When Sc₃GeSi₄(010) in Amm2 is calculated with RPBE, the ΔE_ads of undissociated N₂ at the RPBE level is -0.29 eV.
We ran RPBE on Th₂SbTe(101̄4) in R3̄m and found that its ΔE_ads of undissociated N₂ at the RPBE level is -0.20 eV.